Computed values

Y$_{6}$Pt$_{13}$Ga$_{4}$ (space group Im$\bar{3}$m)
functional: r²SCAN
optical dielectric constant (real part, 633 nm): -1.5
imaginary part of the dielectric function at 633 nm: 14